Simulation summary

Crystal & Space group & System & Method & Result \\
\hline
trigonal CuPd & P3m1 & - & DFT (r2SCAN) & density of states within about 0.2 eV of the Fermi level 0.536 states/eV per atom; mean Fermi velocity 5.715 10⁵ m/s; Drude plasma energy (mean over directions) 6.455 eV; Drude plasma energy (in the basal plane) 6.858 eV; Drude plasma energy (along c) 5.560 eV; resistivity times mean free path, ρλ (mean over directions) 8.135 10⁻¹⁶ Ω m² \\
rhombohedral AlCuSr$_{2}$ & R3m & lattice fixed to that of Sr$_{2}$PtAl & DFT-PBEsol & density of states within about 0.2 eV of the Fermi level 0.979 states/eV per atom; mean Fermi velocity 2.972 10⁵ m/s \\
monoclinic Al$_{5}$Co$_{2}$Ir$_{2}$Ni & C2/m & - & DFT-PBEsol & density of states within about 0.2 eV of the Fermi level 0.492 states/eV per atom; spin polarisation near the Fermi level -8.83 %; largest spin moment on one atom 0.329 μB \\
tetragonal Se$_{2}$Zr$_{3}$ & I4/mmm & - & sX-LDA & density of states within about 0.2 eV of the Fermi level 0.298 states/eV per atom \\
tetragonal GaNi$_{5}$Se$_{2}$ & I4/mmm & - & LDA (VWN) & density of states within about 0.2 eV of the Fermi level 0.540 states/eV per atom \\
Fe$_{3}$Pt$_{2}$ & - & (001) film, ~9 Å thick ({100} of the parent cubic lattice), outermost Fe replaced by Co & DFT (LDA) & density of states within about 0.2 eV of the Fermi level 1.462 states/eV per atom; spin polarisation near the Fermi level -73.40 %; largest spin moment on one atom 2.785 μB \\
NiCuPb2 & P-3m1 & - & DFT (LDA) & density of states within about 0.2 eV of the Fermi level 0.543 states/eV per atom; mean Fermi velocity 7.143 10⁵ m/s \\
orthorhombic AuNb & Cmme & - & rVV10 & density of states within about 0.2 eV of the Fermi level 0.660 states/eV per atom; mean Fermi velocity 5.079 10⁵ m/s \\